DFT results

| compound | symmetry | theory | remark | ΔEf [eV atom⁻¹] |
|---|---|---|---|---|
| Mn2CuZn6 intermetallic | P6/mmm, No. 191 | DFT (r2SCAN) | - | -0.1 |
| ZnTiN2 | Pna21 | DFT (r2SCAN) | - | -1.1 |
| CaMg2Au4Zn | R-3m | DFT (r2SCAN) | - | -0.6 |
| Ca2AgGe2 (calcium silver germanide) | C2/m, No. 12 | DFT (r2SCAN) | - | -0.6 |
| Sc2Co4MgZn | Amm2 | PET-OMat-S (machine-learned potential) | - | -0.1 |
| Al2AgCu5 intermetallic | P4/mmm, No. 123 | DFT (PBEsol) | - | -0.1 |
| Sc4FeRh3 intermetallic | Im-3m, No. 229 | DFT (r2SCAN) | - | -0.8 |
| spinel CdAl2S4 | Fd-3m, No. 227 | DFT (r2SCAN) | - | -1.1 |
| KNa2BP2 | I4/mmm | PET-OMat-S (machine-learned potential) | - | -0.4 |
| Mg2SnSiO6 | C2/m, No. 12 | AM05 | doubtful: it includes the strain energy of another functional's geometry | -2.2 |
| CsRbCaH4 (cesium rubidium calcium hydride) | Cmcm, No. 63 | DFT (r2SCAN) | - | -0.4 |
| WMo3S4Se2Te2 | P3m1 | r2SCAN+D3(BJ) | - | -0.7 |